compound	symmetry	system	lab value	functional	S_vib (300 K, SCPH, r2SCAN-corrected MLIP) [J/(mol K)]	dynamical stabilization temperature (SCPH, r2SCAN-corrected potential) [K]	anharmonicity score at 300 K for classical nuclei from SCPH with an r²SCAN-corrected ML potential
NiScSi	Pnma, No. 62	temperature: 300	-	self-consistent phonons (a learned potential corrected by r2SCAN, on DFT's structure as the potential relaxed it when warm)	76.8	0.0	0.18
Sc3GeS2	Immm	temperature: 300	-	self-consistent phonons (a learned potential corrected by r2SCAN, on DFT's structure as the potential relaxed it when warm)	159.6	0.0	0.18
rhombohedral Sb2Se3	-	temperature: 300	Sb2Se3 (orthorhombic, Pnma): standard entropy 212.1 J/(mol K) (298 K)	self-consistent phonons (a learned potential corrected by r2SCAN+D4, on DFT's structure as the potential relaxed it when warm)	220.0	0.0	0.34
Lu3Sc2Ge3	P63/mcm	temperature: 300	-	self-consistent phonons (a learned potential corrected by r2SCAN, on DFT's structure as the potential relaxed it when warm)	292.8	0.0	0.14